First-principles data

r2SCAN meta-GGA gives hexagonal Ir3LaSn2 [P6/mmm] a spectral width of the hyperbolic regime of 0.00 eV and a mean ε2 over 800–2500 nm (interband only, no Drude term) of 28. r2SCAN meta-GGA gives orthorhombic YZn [Cmcm] a spectral width of the hyperbolic regime of 0.00 eV and a mean ε2 over 800–2500 nm (interband only, no Drude term) of 31. r2SCAN meta-GGA gives tetragonal Al4Au3InSr2 [P-4m2] a spectral width of the hyperbolic regime of 0.00 eV and a mean ε2 over 800–2500 nm (interband only, no Drude term) of 29. r2SCAN meta-GGA predicts that orthorhombic Ga8Ni3Rh2 [Cmmm] has a spectral width of the hyperbolic regime of 0.00 eV and a mean ε2 over 800–2500 nm (interband only, no Drude term) of 43.